DFT results

orthorhombic RuTaAs (Pnma, no. 62)
functional: DFT (r2SCAN)
density of states at the Fermi level with spin-orbit coupling: 0.23 per eV per atom

tetragonal CoLaSb2 (P4/nmm, no. 129)
functional: r2SCAN+DMFT at 600 K with no U on the anions and a fixed double counting
DMFT-calculated visible light transmission (VLT) through a 10 nm metal layer: 37 %
Eg from paramagnetic DMFT optics: 0.0 eV
∫σ_DMFT(ω)dω/∫σ_band(ω)dω for ħω below 0.5 eV: 101 %
DMFT-calculated linear absorption coefficient for 5000 nm light: 35.8 per μm
reflectance at a wavelength of 5000 nm from dynamical mean-field theory: 86 %
flat-surface solar absorptivity calculated by DMFT: 43.4 %

tetragonal TaZrO4 (I4_1md, no. 109)
functional: DFT (r2SCAN)
energy above the convex hull: 114 meV atom⁻¹
E_coh: 7.37 eV per atom
ρ: 7.55 g cm⁻³
formation energy with SOC: -3.201 eV per atom

Cd4ZnTe5 (I-4)
functional: MPB, on r2SCAN with the gap of HSE06
minimum waveguide pitch (two guides, λ = 1550 nm): 1411 nm

Hf2SbAs (R3m)
functional: DFT (r2SCAN)
solar absorptance at zero transmittance: 47 %
daylight transmittance of a 10 nm film: 23 %
width of the hyperbolic region: 0.00 eV
avg. Im ε_inter for λ from 800 to 2500 nm: 39

La2CuGa (Pmmn)
functional: DFT (r2SCAN)
remark: metallic, and in good metals electrons carry most of the heat
κe (Wiedemann–Franz, 300 K): 5.6 W m-1 K-1
B/G: 2.54
longitudinal speed of sound: 3.08 km/s
transverse sound velocity: 1.57 km/s
mean sound velocity vm: 1.76 km/s
Debye temperature (ΘD): 179 K
κL,min: 0.41 W m-1 K-1

tetragonal SnIr4SrP2 (P4/mmm, no. 123)
functional: DFT (r2SCAN)
spectral position of the reflectivity minimum: 580 nm
dip reflectance: 43 %

Tl2Sb2O(PO4)2 (Pbcn)
functional: DFT (r2SCAN)
calculated smallest direct gap: 3.43 eV

hexagonal Nb2TaB6 (P6/mmm, no. 191)
functional: DFT (r2SCAN)
ε2^inter(3 eV): 6.7
ε2^inter(5 eV): 10

zircon-type ZrSiO4, H_i diffusion, -1 charge state
functional: CCSD(T) embedded in RPA+
remark: this method missed its lab check
migration barrier in all three dimensions: 0.35 eV

Bi2P4O13 (C2/c), electrons
functional: HSE06 + spin-orbit coupling
Seebeck coefficient at 900 K and a carrier concentration of 1e+18 cm⁻³: -751 μV/K
Seebeck coefficient at 900 K and a carrier concentration of 1e+19 cm⁻³: -552 μV/K
Seebeck coefficient at 900 K and a carrier concentration of 1e+20 cm⁻³: -354 μV/K
Seebeck coefficient at 900 K and a carrier concentration of 1e+21 cm⁻³: -158 μV/K

Na6CdCl8 (Fm-3m), Na vacancy
functional: r2SCAN with HSE06 band edges
remark: further charges may be stable
free-to-bound emission linewidth at 300 K (electron capture in charge state 0): 0.79 eV

triclinic C18H22N4O4 (P-1, no. 2)
functional: r2SCAN+rVV10
average electron effective mass: 4.90 m₀

rhombohedral TbNaSe2 (R-3m, no. 166)
functional: r2SCAN and r2SCAN+rVV10
highest polar longitudinal optical phonon frequency: 224 cm⁻¹

altaite (PbTe)
functional: hybrid DFT (HSE06)
calculated E_gap: 1.22 eV
observed: band gap 0.31 eV (cubic, 298 K)

rhombohedral ZnSnS2 (R3m, no. 160), -0.75% (0001) biaxial strain
functional: r2SCAN+rVV10
a-axis length: 3.777 Å
lattice parameter c: 23.35 Å
ρ: 4.285 g cm⁻³
mean nearest-neighbour distance: 2.411 Å
shortest S–neighbor distance in the first coordination shell: 2.235 Å
longest S bond length in the first coordination shell: 2.588 Å

tetragonal Y4P3S (I4/mmm, no. 139)
functional: DFT (r2SCAN)
small-sphere absorption in water over the 400–700 nm range: 10 μm²/μm³
small-sphere absorption in water over the 700–1350 nm range: 15 μm²/μm³

hexagonal Ga2CaAs2 (P6_3/mmc, no. 194), Ge_As
functional: hybrid DFT (HSE06)
(0/1−) defect level above the top of the valence band: 0.00 eV
(0/1−) defect level below the bottom of the conduction band: 0.48 eV

hexagonal GaFe3Zr3Ge2 (P-62m, no. 189)
functional: DFT (r2SCAN)
zirconium 4d occupation number per atom: 3.2
Zr 4d-band center vs. EF (occupied states): -2.17 eV
iron 3d occupation number per atom: 6.7
Fe 3d-band center vs. EF (occupied states): -2.60 eV
gallium 4s occupation number per atom: 1.2
Ga 4s-band center vs. EF (occupied states): -7.25 eV

Cs2KAgF6 (Fm-3m)
functional: DFT (r2SCAN)
elastic stiffness C11: 77.9 GPa
elastic stiffness C12: 16.7 GPa
elastic stiffness C44: 12.0 GPa

TaB/AlGaSb2(001) interface
functional: DFT (r2SCAN)
interfacial energy: 2.14 J/m2

tetragonal Sn3Cu4Sr2Ge (P-4m2, no. 115)
functional: DFT (r2SCAN)
width of the hyperbolic region: 0.00 eV
avg. Im ε_inter for λ from 800 to 2500 nm: 27

non-crystalline W57Cu43
functional: DFT (r2SCAN)
remark: a learned potential made the glass; the alloy has partly unmixed; some cells are partly ordered
mass density: 15.2 g cm⁻³

hexagonal Al3Nb5B (P6_3/mcm, no. 193)
functional: DFT (r2SCAN)
intraband plasma frequency: 2.86 eV
√⟨v_F²⟩: 3.47 ×10⁵ m/s
ρλ: 22.8 ×10⁻¹⁶ Ω m²
lowest plasma frequency ωp: 2.62 eV
largest intraband plasma frequency: 3.28 eV
ρ0λ along the best axis: 19.9 ×10⁻¹⁶ Ω m²